Calculated properties

Formula & Symmetry & System & Functional & Remark & Result \\
\hline
Y$_3$Mg$_2$Zn$_2$ & No. 12 & - & r2SCAN meta-GGA & - & elastic constant (C11) 109 GPa; elastic constant (C12) 28.0 GPa; elastic constant (C13) 22.5 GPa; elastic constant (C22) 91.2 GPa; elastic constant (C23) 37.1 GPa; elastic constant (C33) 87.5 GPa \\
As4Te3 & R-3m & -0.8% biaxial strain in the (0001) plane & r2SCAN meta-GGA & - & energy relative to the unstrained cell 0.867 meV/atom; mean in-plane stress, positive in tension -0.648 GPa \\
YAgAu$_2$Ga$_2$ & No. 164 & - & r2SCAN meta-GGA & - & states at Fermi level with spin-orbit coupling 0.43 per eV per atom \\
La$_6$IrSn$_2$ & No. 189 & - & DFT (PBEsol) & without LO-TO splitting & highest zone-center phonon 131 cm-1 \\
In$_2$GeS$_4$ & No. 12 & negative charge carriers (e⁻) & HSE06 + SOC & - & Seebeck coefficient at 300 K (doping 1e+18 per cm³) -437 μV/K; Seebeck coefficient at 300 K (doping 1e+19 per cm³) -250 μV/K; Seebeck coefficient at 300 K (doping 1e+20 per cm³) -113 μV/K; Seebeck coefficient at 300 K (doping 1e+21 per cm³) -30 μV/K \\
Au/β-Ga$_2$O$_3$ (010) contact & - & - & r2SCAN meta-GGA & - & interface energy 1.98 J/m² \\
RbCoVCl$_6$ & No. 5 & - & r²SCAN+U+rVV10 & - & Curie Weiss temperature -15 K \\
NdMgSi$_2$ & No. 141 & - & r2SCAN meta-GGA & - & permittivity at 633 nm (ε1) 3.8; permittivity at 633 nm (ε2) 22 \\